Computed values

Hg5 Se2 Te4 Zn1 (space group P3m1) was studied in SevenNet-0 (machine-learned potential), where its volume of the unit cell equals 403.5 Å³ and its number of atoms in the cell equals 12.